Within DFT (r2SCAN), Hf4Te3Se5 (P3m1) is found to have a magnetic moment of 0.00 μB/formula unit.